Task: estimate the SevenNet-l3i5 (machine-learned potential) result for O2Ti-II (space group Pbcn, orthorhombic).
Answer: volume of the conventional unit cell (Z = 4) 126.4 Å³

Task: estimate the SevenNet-l3i5 (machine-learned potential) result for BrClSn (space group P4/nmm, tetragonal).
Answer: volume of the conventional unit cell 183.0 Å³ and number of atoms in the cell 6

Q: What does DFT (r2SCAN) give for orthorhombic BCr?
A: The volume of the conventional unit cell (Z = 4) is 66.08 Å³.

Q: What does DFT (r2SCAN) give for Ca2Ni4Sn3Zn (space group P-4m2, tetragonal)?
A: The volume of the conventional unit cell is 189.1 Å³, the number of atoms in the cell is 10 and the volume per atom is 18.91 Å³.

Q: What does DFT (PBEsol) give for HfZr4O10 (space group I4/m)?
A: The volume of the conventional unit cell is 323.4 Å³ and the number of formula units Z is 2.

Q: What does DFT (r2SCAN) give for tetragonal zircon BiVO4 (space group I41/amd)?
A: The volume of the conventional unit cell (24 atoms) is 343.7 Å³.

Q: What does PET-MAD-S 1.6+D3(BJ) (machine-learned potential) give for C5H5Cl3GaN (space group P21/c, monoclinic)?
A: The volume of the conventional unit cell (Z = 4) is 882.3 Å³.

Q: What does PBE+D3 give for BiLu2Sb (space group R-3m, rhombohedral)?
A: The volume of the conventional unit cell (hexagonal axes) is 345.5 Å³ and the number of formula units Z is 3.

Q: What does DFT (r2SCAN) give for N2SeTh2 (space group P63/mmc, hexagonal)?
A: The volume of the conventional unit cell is 204.5 Å³ and the number of formula units Z is 2.

Q: What does GFN1-xTB (tight binding) give for GeSi3Sn2 (space group Cm, monoclinic)?
A: The volume of the conventional unit cell is 302.2 Å³ and the number of formula units Z is 2.

Task: estimate the DFT-LDA result for PtS2 (space group P-3m1, trigonal).
Answer: volume of the conventional unit cell 49.12 Å³ and number of atoms in the cell 3

Q: What does DFT (PBE) give for KPZn (space group P63/mmc, hexagonal)?
A: The volume of the conventional unit cell is 148.4 Å³ and the number of atoms in the cell is 6.

Task: estimate the r²SCAN+U result for CaFeGeO24P6Sb2 (space group R3, rhombohedral).
Answer: volume of the conventional unit cell (hexagonal axes, 105 atoms) 1317 Å³

Task: estimate the rigid-ion Morse (force field) result for ordered Mg0.5Zn0.5O (space group P-4m2, tetragonal).
Answer: volume of the conventional unit cell 47.53 Å³ and number of atoms in the cell 4

Q: What does DFT (r2SCAN) give for Ag4AlCu4Ga3Ti4 (space group P-43m, cubic)?
A: The volume of the conventional unit cell is 239.2 Å³ and the number of formula units Z is 1.

Q: What does r²SCAN-L give for LuNOZn (space group Pmma, orthorhombic)?
A: The volume of the conventional unit cell (8 atoms) is 108.2 Å³.

Task: estimate the MACE-MPA-0 (machine-learned potential) result for La3Rh3Sn2Sb (space group Amm2).
Answer: volume of the conventional unit cell 419.1 Å³ and number of formula units Z 2

Task: estimate the DFT (r2SCAN) result for CsSbZn (space group P21/c, monoclinic).
Answer: volume of the conventional unit cell (12 atoms) 454.6 Å³

Task: estimate the OFR2 result for AlTe (space group Fm-3m, cubic).
Answer: volume of the conventional unit cell 194.5 Å³, number of atoms in the cell 8 and volume per atom 24.31 Å³

Q: What does DFT (r2SCAN) give for As2B2In5P5 (space group Imm2, orthorhombic)?
A: The volume of the conventional unit cell is 612.5 Å³ and the number of formula units Z is 2.

Q: What does PET-MAD-S 1.6 (machine-learned potential) give for InGa3Sb4 (space group P3m1)?
A: The volume of the conventional unit cell (16 atoms) is 486.7 Å³.

Task: estimate the r²SCAN+rVV10 result for Pd2SeS (space group C2/c).
Answer: volume of the conventional unit cell 1774 Å³ and number of formula units Z 24

Task: estimate the vdW-DF-cx result for ordered Ba0.5Ca0.5S (space group R-3m, rhombohedral).
Answer: volume of the conventional unit cell (hexagonal axes) 327.8 Å³ and number of atoms in the cell 12

Task: estimate the GFN1-xTB (tight binding) result for Bi3Se4 (space group R-3m, rhombohedral) (remark: doubtful: it relaxed to a cell whose proportions differ from the given one's by over 8%).
Answer: volume of the conventional unit cell (hexagonal axes, Z = 3) 542.3 Å³

Q: What does PET-OMat-S (machine-learned potential) give for Co3Fe2PdPt (space group Cm, monoclinic)?
A: The volume of the conventional unit cell (Z = 2) is 176.1 Å³.

Q: What does PET-OMAD-S+D3(BJ) (machine-learned potential) give for ordered Zr0.5Ti0.5GeO4 (space group Cmm2, orthorhombic)?
A: The volume of the conventional unit cell is 247.4 Å³ and the number of atoms in the cell is 24.

Q: What does AM05 give for Ta4W (space group R-3m, rhombohedral)?
A: The volume of the conventional unit cell (hexagonal axes) is 257.1 Å³ and the number of atoms in the cell is 15.

Q: What does MACE-MPA-0 (machine-learned potential) give for Mn3Sn2V3 (space group Pm, monoclinic)?
A: The volume of the conventional unit cell is 119.1 Å³, the number of atoms in the cell is 8 and the volume per atom is 14.89 Å³.

Task: estimate the r²SCAN+rVV10 result for Co2Nb4S13 (space group C2/m, monoclinic).
Answer: volume of the conventional unit cell 723.5 Å³ and number of atoms in the cell 38

Task: estimate the DFT (r2SCAN) result for Bi2La5O6 (space group I4/mmm, tetragonal).
Answer: volume of the conventional unit cell 594.4 Å³ and number of formula units Z 2

Task: estimate the DFT (PBE) result for CaCu5O6 (space group P3m1).
Answer: volume of the conventional unit cell (Z = 1) 151.8 Å³ and volume per atom 12.65 Å³

Q: What does rigid-ion Morse (force field) give for Ca2GeO4 (space group Pbam, orthorhombic)?
A: The volume of the conventional unit cell (Z = 2) is 167.8 Å³ and the volume per atom is 11.98 Å³.